Computed values

According to r²SCAN, orthorhombic CoNiB (space group Fdd2) has a magnetic moment per formula unit of 0.46 μB. According to r²SCAN, Sr4SiSe2 (space group P21/m) has a net moment per formula unit of 0.00 μB.